Simulation summary

formula; symmetry; theory; remark; total spin moment per formula unit [μB]
AcIMg; P-3m1; vdW-DF-cx; -; 0.53
GaO6Sr2Ta; R-3; r2SCAN; -; 0.00
MgCd3I8; P63mc; HSE06+D3; -; 0.00
InPu2Te6Tl3; C2/m; r2SCAN+rVV10; -; 0.00
Al4Er2Ge2Rh; I4/mmm; r2SCAN; 4f moments left out; 0.00
As3GeMn4; Pm-3m; r2SCAN; -; 15.09
FeI3; R-3; r2SCAN+U+rVV10; -; 0.00
Fe2Pt3; Fdd2; MS-PBEl; -; 7.40
La3Mn2N5; Immm; r2SCAN; -; 0.00
L21 Co2FeSi; -; LAK; -; 6.00
Bi2FeGaO6; P1; r2SCAN; -; 0.00
CoMgSn; P4/nmm; r2SCAN; other calculations of this phase find no net moment; 0.65
Mn2SeTe; P2/m; PBEsol; -; 0.00
PdSnTa6; Pmma; r2SCAN; -; 0.00
HfTiGe4; Amm2; r2SCAN; -; 0.00
ClN3Rb2; C2/m; r2SCAN+rVV10; -; 0.00
Y4ZrSi; P4mm; r2SCAN; -; 0.00
cubic antiperovskite Cu3NPd; -; r2SCAN; -; 0.00
NiSeO4·H2O; C2/c; r2SCAN+U; -; 0.00
Ru3Te5; Pmn21; r2SCAN+rVV10; -; 0.00
AgBr8Li2Pu; P-1; r2SCAN+U; -; 0.00
Co6MoW; P-6m2; RPBE; other calculations of this phase find no net moment; 1.66
In2Te; Fmmm; r2SCAN; -; 0.00
BiCr9Ga2; Pmmm; PBE; -; 0.00